Simulation summary

Within HSE06 hybrid DFT, Sc replacing Zr adjacent to H in an interstitial position in monoclinic O₂Zr (remark: the host may rearrange around Sc_Zr(+1)) is found to have a pair binding energy for Fermi level at the host's own trapped hole's level (positive if bound) of 0.08 eV.
KTiAs (P4/nmm) was studied in r2SCAN meta-GGA, where its spontaneous magnetization equals 0.00 T and its magnitude of the spin polarisation P at the Fermi energy equals 0.00 %.